First-principles data

SnPdSr2 (space group Amm2, No. 38) was studied in DFT-r2SCAN, where its reflectance at 450 nm equals 51 %, its reflectance at 550 nm equals 46 %, its reflectance at 633 nm equals 52 % and its reflectance at 650 nm equals 55 %. Al6ZnPdBa2 (space group R-3m, No. 166) was studied in DFT-r2SCAN, where its reflectance at 450 nm equals 58 %, its reflectance at 550 nm equals 59 %, its reflectance at 633 nm equals 54 % and its reflectance at 650 nm equals 53 %. Within DFT-r2SCAN, Ga7PdY2 (space group P4mm, No. 99) is found to have a reflectance at 450 nm of 60 %, a reflectance at 550 nm of 63 %, a reflectance at 633 nm of 65 % and a reflectance at 650 nm of 64 %. Within DFT-r2SCAN, LaPd6Sb4 (space group P-6m2) is found to have a reflectance at 450 nm of 42 %, a reflectance at 550 nm of 45 %, a reflectance at 633 nm of 52 % and a reflectance at 650 nm of 52 %.